First-principles data

Q: What does HSE06 give for IrP₂ (P2₁/c)?
A: The conventional cell volume is 180.2 Å³, the number of formula units Z is 4 and the volume per atom is 15.02 Å³.

Q: What does PBEsol give for Pb₄As₂O (I4/mmm)?
A: The conventional cell volume (Z = 2) is 354.4 Å³ and the volume per atom is 25.32 Å³.

Q: What does r²SCAN+D3(BJ) give for TaTi₂ReS₈ (P2/m)?
A: The conventional cell volume is 228.1 Å³ and the number of formula units Z is 1.

Q: What does r2SCAN give for Ca2FeN2 (C2/m)?
A: The conventional cell volume is 312.0 Å³ and the number of formula units Z is 4.

Q: What does r2SCAN give for MnP-type PdGe?
A: The conventional cell volume is 129.1 Å³ and the number of atoms in the cell is 8.

Q: What does MACE-MPA-0 (machine-learned potential) give for Ir₂ZnAl (Fm3̄m)?
A: The conventional cell volume (Z = 4) is 219.7 Å³.

Q: What does CHGNet 0.3.0 (machine-learned potential) give for LiAlTe2 (I-42d)?
A: The conventional cell volume (Z = 4) is 479.4 Å³ and the volume per atom is 29.97 Å³.

Q: What does AM05 give for ordered K₀.₅Na₀.₅Mg₀.₅Zn₀.₅P (Pmm2)?
A: The conventional cell volume (6 atoms) is 132.0 Å³.

Q: What does r2SCAN give for LiBa₃TaO₆ (R3̄c)?
A: The conventional cell volume (hexagonal axes) is 1064 Å³, the number of atoms in the cell is 66 and the volume per atom is 16.12 Å³.

Task: estimate the r²SCAN+D3(BJ)-ATM result for TaNb3W5 (Imm2).
Answer: conventional cell volume (Z = 2) 298.2 Å³ and volume per atom 16.57 Å³

Task: estimate the HSE06 result for KCaBiI₆ (P312).
Answer: conventional cell volume 432.0 Å³, number of formula units Z 1 and volume per atom 48.00 Å³

Task: estimate the PET-OMat-S (machine-learned potential) result for AgCuNiSn (Pmn2₁).
Answer: conventional cell volume 122.5 Å³ and number of formula units Z 2

Task: estimate the r²SCAN+rVV10 result for KGeNbO5 (Pna21).
Answer: conventional cell volume (64 atoms) 982.4 Å³

Q: What does r2SCAN give for YScZrO₅ (Cmc2₁)?
A: The conventional cell volume (32 atoms) is 465.6 Å³ and the volume per atom is 14.55 Å³.

Task: estimate the r2SCAN result for NaLi₇ (Fm3̄m).
Answer: conventional cell volume 737.9 Å³, number of formula units Z 4 and volume per atom 23.06 Å³

Q: What does PBE give for ferroelectric CsH₂PO₄?
A: The conventional cell volume is 250.7 Å³ and the number of atoms in the cell is 16.